First-principles data

According to r²SCAN, Co3Si [Pnma] has a net magnetic moment μ of 0.1 μ_B/atom.
According to r²SCAN, monoclinic Ni3Pd4 [C2/m, no. 12] has a net magnetic moment μ of 0.6 μ_B/atom.
According to LDA+U, monoclinic Mn3FeGe2F12 [C2, no. 5] has a net magnetic moment μ of 1.1 μ_B/atom.
According to r2SCAN+rVV10, monoclinic CaIn2UTe4 [P2/m, no. 10] has a net magnetic moment μ of 0.3 μ_B/atom.
According to r2SCAN+U, monoclinic V3Si2O8 [Pc, no. 7] has a net magnetic moment μ of 0.0 μ_B/atom.
At the HSE12 level, the (001) surface of Mn2CuAs2O8 [P-1] (6.2 Å film) shows a net magnetic moment μ of 0.8 μ_B/atom.
At the r²SCAN level, FePd6Sb [P4/mmm] shows a net magnetic moment μ of 0.0 μ_B/atom.
At the optB88-vdW level, FeSO4 [Pnma] (remark: in its own antiferromagnetic order) shows a net magnetic moment μ of 0.0 μ_B/atom.
At the r²SCAN level, orthorhombic Ce3PdPt2InSn2 [Amm2, no. 38] shows a net magnetic moment μ of 0.0 μ_B/atom.
According to r²SCAN, SrAg2Al [Pnma] has a net magnetic moment μ of 0.0 μ_B/atom.
At the r2SCAN+rVV10 level, Fr8Te3 [Pm-3m] shows a net magnetic moment μ of 0.0 μ_B/atom.
At the r2SCAN+U+rVV10 level, rhombohedral K2NaVI6 [R-3, no. 148] shows a net magnetic moment μ of 0.2 μ_B/atom.